Simulation summary

Task: estimate the r2SCAN+rVV10 result for Ba4GeI3 (P2/c).
Answer: free-carrier plasma frequency 2.36 eV, RMS Fermi velocity 5.03 ×10⁵ m/s, bulk resistivity × electron mean free path 45.4 ×10⁻¹⁶ Ω m², smallest intraband plasma frequency 2.26 eV, ħω_p (max) 2.51 eV and ρλ product along the best axis 39.6 ×10⁻¹⁶ Ω m²